Simulation summary

According to r2SCAN, Mo3ReBe8 (P3m1, trigonal) has a unscreened plasma energy of free electrons of 4.04 eV, a least unscreened plasma energy over polarisations of 3.80 eV, a lowest plasmon of 8.29 eV, a sunlight absorbed by an opaque piece of 40 %, a daylight through a 10 nm film of 15 % and a width of hyperbolic range of 0.00 eV.
At the r2SCAN level, Sc5GaGe2 (I4/mcm) shows a unscreened plasma energy of free electrons of 1.76 eV, a least unscreened plasma energy over polarisations of 1.66 eV, a lowest plasmon of 15.19 eV, a plasmonic quality −ε1/ε2 at 633 nm of 0.02, a sunlight absorbed by an opaque piece of 48 % and a daylight through a 10 nm film of 36 %.
According to r2SCAN, ScTiC2 (P6_3/mmc, hexagonal) has a unscreened plasma energy of free electrons of 3.92 eV, a least unscreened plasma energy over polarisations of 3.50 eV, a lowest plasmon of 1.15 eV, an interband onset of 0.52 eV, a width of clear window above plasmon of 0.00 eV and a sunlight absorbed by an opaque piece of 59 %.
At the r2SCAN level, MgIn2Al (P4mm, tetragonal) shows a unscreened plasma energy of free electrons of 8.84 eV, a least unscreened plasma energy over polarisations of 7.57 eV, a lowest plasmon of 11.90 eV, a plasmonic quality −ε1/ε2 at 633 nm of 2.9, a sunlight absorbed by an opaque piece of 9 % and a daylight through a 10 nm film of 13 %.